{"formula": "LaIrAuSn2", "sg": "P4/nmm", "xc": "r2SCAN meta-GGA", "density of states at the Fermi level with spin-orbit coupling [per eV per atom]": 0.50}
{"formula": "AlAu4Mg2Zn", "sg": "R-3m", "xc": "r2SCAN meta-GGA", "density of states at the Fermi level with spin-orbit coupling [per eV per atom]": 0.26}
{"formula": "Au4InSb3", "sg": "Cmmm", "xc": "r2SCAN meta-GGA", "density of states at the Fermi level with spin-orbit coupling [per eV per atom]": 0.43}
{"formula": "Hf2PdCu3Al2", "sg": "P-4m2", "xc": "r2SCAN meta-GGA", "density of states at the Fermi level with spin-orbit coupling [per eV per atom]": 0.23}